BaSrAg<sub>2</sub>P<sub>2</sub>(0001) surface in P-3m1, terminated by half a layer of Ba over AgP | r2SCAN+rVV10 (remark: The ionisation energy lies outside the usual range, so it may be wrong) | surface energy 1.03 J/m²